DFT results

At the r2SCAN meta-GGA level, RhPt5Zn6 (space group P2/m) shows a ρλ along the worst axis of 14.6 ×10⁻¹⁶ Ω m².

According to r2SCAN+rVV10, C17H13ClO2 (space group P2_1, monoclinic) has an electron m* (∥ a) of 1.6 mₑ and an effective mass of electrons along the crystallographic b axis of 5.5 mₑ.

According to r2SCAN meta-GGA, Na2UO9P2 (space group Pna2_1, orthorhombic) has a 6d-projected electron count per U site in the occupied bands of 1.7, a barycentre of the filled part of the U 6d band referenced to the valence band edge E_v of -3.43 eV, a 5f-projected electron count per U site in the occupied bands of 2.6, a barycentre of the filled part of the U 5f band referenced to the valence band edge E_v of -1.70 eV, a 3p-projected electron count per P site in the occupied bands of 1.1 and a barycentre of the filled part of the P 3p band referenced to the valence band edge E_v of -5.03 eV.

According to r2SCAN meta-GGA, Zn3Y3Ge (space group Imm2, orthorhombic) has a maximum sphere-projected spin moment of 0.14 μ_B.

At the HSE06 hybrid DFT level, ZrBa6O8 (space group Fm-3m, cubic) (remark: with a line 94% as strong at 285 cm⁻¹) shows a position of the strongest IR peak (HSE06) of 138 1/cm.

At the r2SCAN+rVV10 level, C5H16Cl2MgO9P2 (space group P-1, triclinic) shows an energy above the hull (EAH) of 137 meV per atom, a cohesive energy of the solid of 4.22 eV/atom and a mass density of 1.82 g/cm3.

According to optB86b-vdW, lutetium monoxide (LuO) (space group P6_3/mmc, hexagonal) (fixed ScO cell) (remark: doubtful) has an average electron speed at the Fermi level of 4.142 10⁵ m/s.

According to r2SCAN meta-GGA, Ga8Mn4Y (space group I4/mmm, tetragonal) has a zz component of the Y electric-field-gradient tensor in its principal axis system of 5.75 ×10²¹ V/m², a η of the EFG at Y of 0.02, a zz component of the Mn electric-field-gradient tensor in its principal axis system of -4.20 ×10²¹ V/m², a η of the EFG at Mn of 0.25, an abs(C_Q) for Mn of 33.5 MHz and a max. NQR freq. (Mn) of 9.94 MHz.

At the r2SCAN meta-GGA level, In4Ag9 (space group P-43m, cubic) shows an average Bader charge of Ag of -0.18 e and an average Bader charge of In of 0.40 e.

At the HSEsol level, Ga16Sr7PoTe16Se16 (space group P1, triclinic) shows a volume of 29.4 Å³/atom.

At the the study of a defect in HSE06 (with r2SCAN's lattice and size correction) level, Co(i) in HgMgSi2As4 (space group I-4, tetragonal) shows a depth of the defect donor level from the conduction band edge (HSE06 hybrid functional) of 0.29 eV and a HSE06 ionization energy of the deepest defect level, measured from the nearer band edge of 0.40 eV.

According to r2SCAN meta-GGA, TaMoO4 (space group Cmmm) has an avg. spin mag. moment per Mo (own + induced) of 2.79 μ_B.